Calculated properties

compound & space group & theory & real permittivity ε′ at 633 nm & imaginary part of the dielectric function at 633 nm \\
\hline
V5Ni4P4 & I4/m & DFT (r2SCAN) & 0.82 & 22 \\